monoclinic ZrTeSe2 [P21/c]
functional: HSE06 with spin-orbit coupling where it matters, at 300 K
HSE06 hole DOS mass: 1.21 m_0
electron density-of-states effective mass (HSE06): 2.00 m_0